crystal; symmetry; method; result
AlIn₃PSb₃; #160; mBEEF; "unit cell volume (hexagonal axes) 747.4 Å³; number of formula units Z 3"
MgCu₃O₄ (magnesium copper oxide); #6; PBEsol; "conventional cell volume (Z = 1) 88.98 Å³; volume per atom 11.12 Å³"
Hg6Tl2Te; C2/c; r2SCAN; unit cell volume (36 atoms) 1104 Å³
AsGa₆N₅; #157; PET-OMat-S (machine-learned potential); unit-cell volume (12 atoms) 160.0 Å³